According to r2SCAN, NbSi2N4 (R3m) (remark: the magnetic order is undecided) has a total spin moment per formula unit of 0.97 μB. At the PBEsol level, GdNi5 (P6/mmm) shows a total spin moment per formula unit of 8.24 μB. At the r2SCAN+U level, LaFeO3 (R-3) shows a total spin moment per formula unit of 0.00 μB. At the r2SCAN level, ThRhC (P4_2/mmc) shows a total spin moment per formula unit of 0.00 μB. According to EV93, AgCr2BiCl8 (I422) (remark: not the ground state) has a total spin moment per formula unit of 8.00 μB. According to r2SCAN, FePt (R-3m) has a total spin moment per formula unit of 3.41 μB. At the r2SCAN level, In5As3P2 (C2) shows a total spin moment per formula unit of 0.00 μB. At the r2SCAN level, NbO(PO4) (P4/n) shows a total spin moment per formula unit of 0.00 μB. According to r2SCAN+U+rVV10, Rb2AgFeCl6 (Fm-3m) has a total spin moment per formula unit of 0.00 μB. According to r2SCAN, La2EuCaMg2 (I4/mmm) (remark: another spin order may be lower) has a total spin moment per formula unit of 7.59 μB. At the HSE06 level, MgZnTe2 (Pna2_1) shows a total spin moment per formula unit of 0.00 μB. At the LDA level, SnReSe4 (P3m1) (remark: another spin order may be lower) shows a total spin moment per formula unit of 0.72 μB. According to r2SCAN, Sc5ZnSn3 (P6_3/mcm) has a total spin moment per formula unit of 0.00 μB. At the HSE06 level, CsIr(PO4)2 (C2/m) shows a total spin moment per formula unit of 0.00 μB. According to r2SCAN, ScCo2B4 (Immm) has a total spin moment per formula unit of 0.00 μB. According to r2SCAN, MnPtTe (R3m) has a total spin moment per formula unit of 0.00 μB.